Task: estimate the HSE06 result for Ga4VO8 (C2/m, monoclinic).
Answer: calculated direct band gap 3.19 eV, theoretical density 5.32 g cm⁻³ and E_hull (compound itself excluded from the hull) -6 meV per atom